Simulation summary

At the r2SCAN level, monoclinic BaIn(AsO₄)₂ [No. 12] shows a formation energy from the elements of -1.74 eV per atom. According to PBEsol, rhombohedral In₃Ga₂As₂Bi₃ [No. 160] has a formation energy from the elements of -0.02 eV per atom.